- LaPd [Cmcm]: revTPSS calculated band gap 0.00 eV
- RbCd<sub>4</sub>Bi<sub>2</sub>As [R-3m]: r²SCAN+rVV10 share of sunlight that a flat surface absorbs 62 %, plasmonic quality −ε1/ε2 at 555 nm 0.00, reflectance at 555 nm 41 %, transmittance of daylight through a film 10 nm thick 32 %, contrast of the reflectance between polarisations at 555 nm 4 points, ratio of the second-greatest to the greatest of the three principal plasma energies 1
- osmium [P6<sub>3</sub>/mmc], at 1.5 GPa: DFT (PBE) density of states within about 0.2 eV of the Fermi level 0.585 states/eV per atom, mean Fermi velocity 8.050 10⁵ m/s
- copper monochloride [P3<sub>1</sub>21]: DFT (r2SCAN) energy of formation -0.49 eV per atom [lab value: CuCl (F-43m): formation enthalpy = -33 kcal/mol (298 K)]